DFT results

Ni<sub>4</sub>In<sub>3</sub>Sn<sub>2</sub>Sb (P3m1), under biaxial strain of -3.6% in the (0001) plane, other dimensions fixed by PBEsol+DMFT → electronic heat capacity coefficient γ 8.72 mJ/(mol K²)
V4Fe7RhSi4 (P-43m), on the lattice of Mn4Fe7RhSi4 by PBEsol+DMFT → electronic heat capacity coefficient γ 96.50 mJ/(mol K²)